DFT results

Within r2SCAN+rVV10, K2Ag2PuSe4 (C2/m) is found to have a density of states effective mass for electrons of 8.5 mₑ, a 300 K effective density of conduction-band states NC of 6.2e+20 cm⁻³, a CB1–CB2 separation within the CBM spin channel of 0.08 eV, a valence-band hole effective mass of 1.2 mₑ, a m*_DOS,h of 2.6 mₑ and an effective density of states for holes at T = 300 K of 1e+20 cm⁻³.
AgMn(SO4)2 (No. 12) was studied in r2SCAN+U, where its density of states effective mass for electrons equals 8.1 mₑ, its 300 K effective density of conduction-band states NC equals 5.7e+20 cm⁻³, its CB1–CB2 separation within the CBM spin channel equals 2.51 eV, its valence-band hole effective mass equals 3.9 mₑ, its m*_DOS,h equals 7.8 mₑ and its effective density of states for holes at T = 300 K equals 5.4e+20 cm⁻³.
MnPd2O6 (No. 58) was studied in r2SCAN meta-GGA, where its density of states effective mass for electrons equals 0.76 mₑ, its 300 K effective density of conduction-band states NC equals 1.7e+19 cm⁻³, its CB1–CB2 separation within the CBM spin channel equals 0.13 eV, its valence-band hole effective mass equals 7.5 mₑ, its m*_DOS,h equals 12 mₑ and its effective density of states for holes at T = 300 K equals 1e+21 cm⁻³.
Within r2SCAN+rVV10, Tl2UCl5F (Cm) is found to have a density of states effective mass for electrons of 9.3 mₑ, a 300 K effective density of conduction-band states NC of 7.1e+20 cm⁻³, a CB1–CB2 separation within the CBM spin channel of 0.00 eV, an energy offset to the CBM of the other spin channel of 0.65 eV, a valence-band hole effective mass of 29 mₑ and a m*_DOS,h of 8.6 mₑ.
K4CdPu3O12 (Im-3m) was studied in r2SCAN meta-GGA, where its density of states effective mass for electrons equals 8.8 mₑ, its 300 K effective density of conduction-band states NC equals 6.6e+20 cm⁻³, its CB1–CB2 separation within the CBM spin channel equals 0.00 eV, its energy offset to the CBM of the other spin channel equals 1.07 eV, its valence-band hole effective mass equals 1.3 mₑ and its m*_DOS,h equals 1.2 mₑ.
Within r2SCAN meta-GGA, BaTb2PdO5 (No. 127) is found to have a density of states effective mass for electrons of 8.8 mₑ, a 300 K effective density of conduction-band states NC of 6.5e+20 cm⁻³, an energy offset of the second conduction band from the first of 0.00 eV, a valence-band hole effective mass of 3.2 mₑ, a m*_DOS,h of 6.5 mₑ and an effective density of states for holes at T = 300 K of 4.2e+20 cm⁻³.
Rb2CrF8 (No. 12) was studied in r2SCAN meta-GGA, where its density of states effective mass for electrons equals 19 mₑ, its 300 K effective density of conduction-band states NC equals 2.1e+21 cm⁻³, its CB1–CB2 separation within the CBM spin channel equals 0.00 eV, its valence-band hole effective mass equals 31 mₑ, its m*_DOS,h equals 15 mₑ and its effective density of states for holes at T = 300 K equals 1.4e+21 cm⁻³.
rhombohedral double perovskite La2NiMnO6 was studied in r2SCAN+U, where its density of states effective mass for electrons equals 1.9 mₑ, its 300 K effective density of conduction-band states NC equals 6.3e+19 cm⁻³, its CB1–CB2 separation within the CBM spin channel equals 1.19 eV, its energy offset to the CBM of the other spin channel equals 1.02 eV, its valence-band hole effective mass equals 0.93 mₑ and its m*_DOS,h equals 2.5 mₑ.
Na3TiF6 (No. 14) was studied in r2SCAN+U, where its density of states effective mass for electrons equals 25 mₑ, its 300 K effective density of conduction-band states NC equals 3.1e+21 cm⁻³, its CB1–CB2 separation within the CBM spin channel equals 0.00 eV, its energy offset to the CBM of the other spin channel equals 0.66 eV, its m*_DOS,h equals 16 mₑ and its effective density of states for holes at T = 300 K equals 1.6e+21 cm⁻³.
Within r2SCAN meta-GGA, KLi2SrH5 (No. 123) is found to have a density of states effective mass for electrons of 1.7 mₑ, a 300 K effective density of conduction-band states NC of 5.7e+19 cm⁻³, an energy offset of the second conduction band from the first of 2.02 eV, a valence-band hole effective mass of 0.55 mₑ, a m*_DOS,h of 0.74 mₑ and an effective density of states for holes at T = 300 K of 1.6e+19 cm⁻³.
RbOsO4 (No. 88) was studied in r2SCAN meta-GGA, where its density of states effective mass for electrons equals 6.2 mₑ, its 300 K effective density of conduction-band states NC equals 3.9e+20 cm⁻³, its CB1–CB2 separation within the CBM spin channel equals 0.26 eV, its valence-band hole effective mass equals 18 mₑ, its m*_DOS,h equals 24 mₑ and its effective density of states for holes at T = 300 K equals 2.9e+21 cm⁻³.
RbLaPtO3 (No. 12) was studied in r2SCAN meta-GGA, where its density of states effective mass for electrons equals 2.1 mₑ, its 300 K effective density of conduction-band states NC equals 7.8e+19 cm⁻³, its energy offset of the second conduction band from the first equals 0.12 eV, its valence-band hole effective mass equals 2.6 mₑ, its m*_DOS,h equals 7.1 mₑ and its effective density of states for holes at T = 300 K equals 4.7e+20 cm⁻³.